crystal; symmetry; theory; result
hexagonal Pd2Te; P63/mmc; PET-MAD-S 1.6 (machine-learned potential); cell volume (Z = 2) 118.3 Å³
t-elemental selenium; -; vdW-DF-cx; "cell volume (3 atoms) 76.03 Å³; volume per atom 25.34 Å³"
tetragonal InRu2Y3; P4/mmm; PET-OMat-S (machine-learned potential); "cell volume 133.1 Å³; number of formula units Z 1"
orthorhombic Ba4SSe3; Cmmm; PBEsol; "cell volume 548.2 Å³; number of formula units Z 2"
orthorhombic TiScP; Pnma; r²SCAN+rVV10; "cell volume 198.6 Å³; number of atoms in the cell 12"
tetragonal MnCs2I5Br; I4mm; PBEsol; "cell volume (Z = 2) 685.7 Å³; volume per atom 38.09 Å³"
CaIr2C; P4/mmm; r²SCAN; "cell volume 71.96 Å³; number of atoms in the cell 4; volume per atom 17.99 Å³"
wurtzite magnesium monosulfide; P63mc; PBEsol+D3; "cell volume 90.47 Å³; number of formula units Z 2"
triclinic FeK2Br4; P-1; r²SCAN+U+rVV10; "cell volume 455.3 Å³; number of atoms in the cell 14"
orthorhombic NiIrHf; Cmcm; SevenNet-0 (machine-learned potential); "cell volume 188.8 Å³; number of formula units Z 4"
monoclinic Cd6TeS4Se; Cm; Stillinger-Weber (force field); "cell volume 639.8 Å³; number of atoms in the cell 24"
orthorhombic Fe2O5SF2; Ima2; PBE; "cell volume (40 atoms) 645.2 Å³; volume per atom 16.13 Å³"
IrGaAl; F-43m; r²SCAN; cell volume (Z = 4) 201.5 Å³
tetragonal Bi3Ag5Sr; P4/nmm; r²SCAN; "cell volume (Z = 2) 448.6 Å³; volume per atom 24.92 Å³"
tetragonal SnTi3Si4S16; I-4m2; PBE+D3(BJ); "cell volume 1047 Å³; number of formula units Z 2; volume per atom 21.80 Å³"
tetragonal GaK2H5; P4/mmm; HISS; "cell volume 122.6 Å³; number of formula units Z 1"
monoclinic NiSrSe2O6; C2/c; PBE+U; "cell volume 634.0 Å³; number of formula units Z 4"
gray tin (elemental tin); -; PBEsol; "cell volume 280.3 Å³; number of atoms in the cell 8"
hexagonal PdGd2P2; P63/mmc; r²SCAN; "cell volume 210.9 Å³; number of formula units Z 2"
α-quartz GeO2; P3121; BLYP; "cell volume 134.9 Å³; number of formula units Z 3; volume per atom 14.99 Å³"
Ba3SiO; Imma; optPBE-vdW; cell volume (Z = 4) 622.7 Å³
triclinic Al7Sc8MnF48; P-1; r²SCAN; "cell volume 846.7 Å³; number of atoms in the cell 64; volume per atom 13.23 Å³"
monoclinic Zn11PdLa; C2/m; r²SCAN; cell volume (26 atoms) 411.8 Å³
tetragonal Hg5CdMg2S8; I-42m; vdW-DF2; "cell volume 889.5 Å³; number of atoms in the cell 32"